Simulation summary

(0 0 1) tetragonal Nb3Bi surface (P4/nmm, #129); DFT-r2SCAN (remark: on (001), O next to Bi, H to Nb); DFT-r2SCAN energy of side-by-side H2O dissociation products 1.75 eV
(1 1 0) tetragonal Fe2Co2Al surface (I4/mmm, #139); DFT-r2SCAN (remark: on (110), next to Co and Fe); DFT-r2SCAN energy of side-by-side H2O dissociation products -1.37 eV